linear response in r2SCAN run on Sc6Zr2C6NH in Fm-3m, no. 225, spin-orbit: if heavy finished: λ_ep (r2SCAN, with any SOC correction) = 0.53
DFT-r2SCAN run on Y3Rh3In2Sn in Amm2, no. 38 finished: Re(ε) at 633 nm = 2.5, ε_2 at 633 nm = 13
DFT-r2SCAN run on Bi6TeO12 in R-3, (11-20) surface, ending in Bi over O and O finished: calculated band gap energy at the crystal face = 2.91 eV
DFT-r2SCAN run on Ag5Au7 in C2/m finished: average Bader volume of Ag = 15.8 Å³, average Bader volume of Au = 18.6 Å³
vdW-DF2 run on TlMgGaCl6 in P312, no. 149 finished: single-crystal elastic constant C33 = 19.88 GPa, single-crystal elastic constant C44 = 9.60 GPa, ν_H = 0.324, longitudinal sound velocity v_l (polycrystalline) = 3.209 km/s, polycrystalline transverse sound velocity = 1.638 km/s, elastic Debye temperature θ_D = 177.9 K
r2SCAN+rVV10 run on RbLi2AcI6 in R-3, no. 148 finished: average Bader volume of Rb = 29.9 Å³, average Bader volume of Li = 4.4 Å³, average Bader volume of Ac = 26.7 Å³, average Bader volume of I = 54.4 Å³
DFT-PBEsol run on MgMnTeO6 in P312, no. 149, 4 GPa (remark: not the ground state) finished: hole effective mass (harmonic mean over directions) = 2.857 mₑ, highest spin magnetic moment among all atomic sites = 2.632 μ_B, magnetocrystalline anisotropy energy E_MCA (positive favors an easy axis) = 0.014 meV per atom, MAE density (easy axis if positive) = 0.217 MJ/m³, M_orb for the most magnetic atomic species = -0.020 μ_B
DFT-HSE06 run on Sb2(SO4)3 in R-3c finished: calculated bandgap energy = 5.07 eV
r2SCAN+U+rVV10 run on NaFe2(SO3)2(OH)·H2O in P-1, no. 2 finished: hole mass m_h along the layers = 33 mₑ, hole DOS effective mass = 9.4 mₑ, valence band effective density of states N_v at 300 K = 7.3e+20 per cm³, energy offset ΔE to the next same-spin valence band = 0.13 eV, separation of the valence-band edges of the two spin channels = 0.32 eV
DFT-r2SCAN run on CdS (cadmium(II) sulfide) in P6_3mc, no. 186 (remark: signs depend on the cell's orientation) finished: SHG coefficient d33 = 15.4 pm/V, SHG coefficient d31 = -8.02 pm/V
PET-OMat-S (machine-learned potential) run on AuGaSe2 in P4_2/m, no. 84 finished: formation energy = -0.41 eV atom⁻¹
DFT-HSE06 run on BN in F-43m, C on B's site next to interstitial H finished: binding energy of the complex for Fermi level at the valence band maximum (energy released on pairing) = -0.66 eV, binding energy of the complex for Fermi level in the middle of the gap (energy released on pairing) = 1.01 eV, binding energy of the complex for Fermi level at the conduction band minimum (energy released on pairing) = 2.18 eV, binding energy of the complex for neutral pair from neutral constituents (energy released on pairing) = 4.42 eV
r2SCAN+U run on CaWF6 in R-3 finished: volume per atom = 16.6 Å³ per atom
r2SCAN+rVV10 run on Rb3Sn2Br4Cl3 in Imm2, no. 44 finished: conduction-band density-of-states effective mass = 1.4 mₑ, effective density of states in the conduction band at 300 K = 4.2e+19 per cm³, CB1–CB2 separation = 0.00 eV, effective hole mass = 0.34 mₑ, hole DOS effective mass = 0.80 mₑ, valence band effective density of states N_v at 300 K = 1.8e+19 per cm³
DFT-r2SCAN run on Zr3Ag2Al7 in R-3m, no. 166 finished: V_zz at the Ag nucleus = -0.88 ×10²¹ V/m², asymmetry parameter of the electric field gradient at Ag = 0.00
DFT-r2SCAN run on ZrV in P4/nmm, no. 129 (remark: The state that began with all its spins parallel has lost its moments, and lies 73 meV per spin above this order in r2SCAN, which is far less than parallel spins do in the model. So its spins don't follow the model, and none of these values can be relied on) finished: avg. spin mag. moment per V (own + induced) = 2.68 μ_B
DFT-r2SCAN run on SrYb(OH)2Cl2 in P3m1, no. 156 finished: electron effective mass = 0.45 mₑ
DFT-r2SCAN run on ZrMnAs2 in P4/nmm, no. 129 finished: partial DOS of Zr 4d states at E_F per eV and Zr atom = 0.42, partial DOS of Mn 3d states at E_F per eV and Mn atom = 0.75, partial DOS of As 4s states at E_F per eV and As atom = 0.025, partial DOS of As 4p states at E_F per eV and As atom = 0.14
PET-OMat-S (machine-learned potential) run on Fe2NiSn3 in Cmmm, no. 65 (remark: without LO-TO splitting) finished: highest phonon wavenumber at q = 0 (without LO–TO splitting) = 251 cm⁻¹
DFT-r2SCAN run on MgZrCu2 in Fm-3m, no. 225 finished: free-carrier plasma frequency = 4.38 eV, RMS Fermi velocity = 5.42 ×10⁵ m/s, electrical resistivity times electron MFP = 14.5 ×10⁻¹⁶ Ω m²
PBE0 run on Ba6Al4(B6O13)(B6O14)(BO3)2 in P-1, no. 2, r2SCAN-optimized structure finished: calculated minimum direct energy gap = 7.04 eV
r2SCAN+rVV10 run on amorphous Si oxynitride with 16% N (remark: a learned potential made the glass; the cells have voids) finished: minimum thermal conductivity κ_min at 300 K from the Cahill model = 1.2 W m-1 K-1, κ_min (Cahill-Pohl, high-T limit) = 1.4 W m-1 K-1, v_L = 6.77 km/s, shear wave velocity = 4.01 km/s
r2SCAN+rVV10 run on LaIn2AlS6 in C2/c, no. 15 finished: energy separation between the two highest valence bands = 0.13 eV
DFT-r2SCAN run on Nb5Pt4Au in P4/mmm, no. 123 finished: volume per atom = 16.4 Å³ per atom